Calculated properties

At the r²SCAN level, rhombohedral AsO₃Y (R3m, no. 160) shows an isochoric heat capacity (50 K) of 21.5 J/(mol K), an isochoric heat capacity (100 K) of 47.0 J/(mol K), an isochoric heat capacity (200 K) of 80.0 J/(mol K), an isochoric heat capacity (298 K) of 97.5 J/(mol K), an isochoric heat capacity (600 K) of 116.0 J/(mol K) and an isochoric heat capacity (1000 K) of 121.5 J/(mol K). At the r²SCAN level, tetragonal Ni₂SbSnTi₂ (I-42d, no. 122) shows an isochoric heat capacity (50 K) of 30.6 J/(mol K), an isochoric heat capacity (100 K) of 85.8 J/(mol K), an isochoric heat capacity (200 K) of 127.8 J/(mol K), an isochoric heat capacity (298 K) of 139.2 J/(mol K), an isochoric heat capacity (600 K) of 147.0 J/(mol K) and an isochoric heat capacity (1000 K) of 148.8 J/(mol K). At the r²SCAN level, Ti5VC6 (C2/m) shows an isochoric heat capacity (50 K) of 7 J/(mol K), an isochoric heat capacity (100 K) of 49 J/(mol K), an isochoric heat capacity (200 K) of 144 J/(mol K), an isochoric heat capacity (298 K) of 204 J/(mol K), an isochoric heat capacity (600 K) of 269 J/(mol K) and an isochoric heat capacity (1000 K) of 288 J/(mol K). According to r²SCAN, trigonal Cs₂F₆Nb (P-3m1, no. 164) has an isochoric heat capacity (50 K) of 83.7 J/(mol K), an isochoric heat capacity (100 K) of 135.0 J/(mol K), an isochoric heat capacity (200 K) of 181.8 J/(mol K), an isochoric heat capacity (298 K) of 200.7 J/(mol K), an isochoric heat capacity (600 K) of 217.8 J/(mol K) and an isochoric heat capacity (1000 K) of 222.3 J/(mol K). At the r2SCAN+U level, ZnNiPt2O6 (Cmmm) shows an isochoric heat capacity (50 K) of 24 J/(mol K), an isochoric heat capacity (100 K) of 67 J/(mol K), an isochoric heat capacity (200 K) of 135 J/(mol K), an isochoric heat capacity (298 K) of 179 J/(mol K), an isochoric heat capacity (600 K) of 227 J/(mol K) and an isochoric heat capacity (1000 K) of 241 J/(mol K). At the r2SCAN+rVV10 level, Sr3AsP (P21/c) shows an isochoric heat capacity (50 K) of 51.0 J/(mol K), an isochoric heat capacity (100 K) of 92.5 J/(mol K), an isochoric heat capacity (200 K) of 115.0 J/(mol K), an isochoric heat capacity (298 K) of 120.0 J/(mol K), an isochoric heat capacity (600 K) of 123.5 J/(mol K) and an isochoric heat capacity (1000 K) of 124.5 J/(mol K). At the r2SCAN+U level, tetragonal As₂FeInO₈ (I-4m2, no. 119) shows an isochoric heat capacity (50 K) of 34 J/(mol K), an isochoric heat capacity (100 K) of 98 J/(mol K), an isochoric heat capacity (200 K) of 179 J/(mol K), an isochoric heat capacity (298 K) of 220 J/(mol K), an isochoric heat capacity (600 K) of 271 J/(mol K) and an isochoric heat capacity (1000 K) of 288 J/(mol K). At the r²SCAN level, SrWON2 (Pca21) shows an isochoric heat capacity (50 K) of 19.5 J/(mol K), an isochoric heat capacity (100 K) of 46.5 J/(mol K), an isochoric heat capacity (200 K) of 79.0 J/(mol K), an isochoric heat capacity (298 K) of 95.5 J/(mol K), an isochoric heat capacity (600 K) of 114.5 J/(mol K) and an isochoric heat capacity (1000 K) of 121.0 J/(mol K). According to r²SCAN, rhombohedral B₆C (R-3m, no. 166) has an isochoric heat capacity (50 K) of 0.7 J/(mol K), an isochoric heat capacity (100 K) of 7.0 J/(mol K), an isochoric heat capacity (200 K) of 39.2 J/(mol K), an isochoric heat capacity (298 K) of 74.9 J/(mol K), an isochoric heat capacity (600 K) of 135.1 J/(mol K) and an isochoric heat capacity (1000 K) of 158.2 J/(mol K). At the r²SCAN level, cubic AlGa₃P₄ (P-43m, no. 215) shows an isochoric heat capacity (50 K) of 32.0 J/(mol K), an isochoric heat capacity (100 K) of 80.8 J/(mol K), an isochoric heat capacity (200 K) of 144.8 J/(mol K), an isochoric heat capacity (298 K) of 171.2 J/(mol K), an isochoric heat capacity (600 K) of 192.0 J/(mol K) and an isochoric heat capacity (1000 K) of 196.8 J/(mol K). According to r²SCAN, monoclinic AgF₄OV (P2₁/c, no. 14) has an isochoric heat capacity (50 K) of 43.4 J/(mol K), an isochoric heat capacity (100 K) of 79.8 J/(mol K), an isochoric heat capacity (200 K) of 121.1 J/(mol K), an isochoric heat capacity (298 K) of 141.4 J/(mol K), an isochoric heat capacity (600 K) of 163.8 J/(mol K) and an isochoric heat capacity (1000 K) of 170.1 J/(mol K). At the r²SCAN level, orthorhombic BCCl₂NSr₃ (Pnma, no. 62) shows an isochoric heat capacity (50 K) of 50.4 J/(mol K), an isochoric heat capacity (100 K) of 106.4 J/(mol K), an isochoric heat capacity (200 K) of 149.6 J/(mol K), an isochoric heat capacity (298 K) of 166.4 J/(mol K), an isochoric heat capacity (600 K) of 185.6 J/(mol K) and an isochoric heat capacity (1000 K) of 193.6 J/(mol K). According to r²SCAN, alpha-F₂HK (I4/mcm, no. 140) has an isochoric heat capacity (50 K) of 22.8 J/(mol K), an isochoric heat capacity (100 K) of 48.0 J/(mol K), an isochoric heat capacity (200 K) of 62.8 J/(mol K), an isochoric heat capacity (298 K) of 69.6 J/(mol K), an isochoric heat capacity (600 K) of 84.4 J/(mol K) and an isochoric heat capacity (1000 K) of 92.8 J/(mol K). When it is measured, the heat capacity is 76.82 J/(mol K) (tetragonal, 298 K). At the r2SCAN+rVV10 level, monoclinic AsAu₂Ba₄P (P2/m, no. 10) shows an isochoric heat capacity (50 K) of 123.2 J/(mol K), an isochoric heat capacity (100 K) of 170.4 J/(mol K), an isochoric heat capacity (200 K) of 191.2 J/(mol K), an isochoric heat capacity (298 K) of 196.0 J/(mol K), an isochoric heat capacity (600 K) of 198.4 J/(mol K) and an isochoric heat capacity (1000 K) of 199.2 J/(mol K). At the r²SCAN level, tetragonal In₅IrLa (P4/mmm, no. 123) shows an isochoric heat capacity (50 K) of 86.8 J/(mol K), an isochoric heat capacity (100 K) of 141.4 J/(mol K), an isochoric heat capacity (200 K) of 165.2 J/(mol K), an isochoric heat capacity (298 K) of 170.1 J/(mol K), an isochoric heat capacity (600 K) of 173.6 J/(mol K) and an isochoric heat capacity (1000 K) of 174.3 J/(mol K). At the r²SCAN level, monoclinic CsFO₇P₂Si (P2₁, no. 4) shows an isochoric heat capacity (50 K) of 37 J/(mol K), an isochoric heat capacity (100 K) of 76 J/(mol K), an isochoric heat capacity (200 K) of 143 J/(mol K), an isochoric heat capacity (298 K) of 188 J/(mol K), an isochoric heat capacity (600 K) of 256 J/(mol K) and an isochoric heat capacity (1000 K) of 281 J/(mol K).